First-principles data

Task: estimate the r²SCAN+rVV10 result for Ba<sub>2</sub>AgZrTe<sub>5</sub> (Cmc2<sub>1</sub>).
Answer: minimum silver–tellurium bond distance d<sub>min</sub> 2.73 Å, minimum zirconium–tellurium bond distance d<sub>min</sub> 2.93 Å and minimum barium–tellurium bond distance d<sub>min</sub> 3.38 Å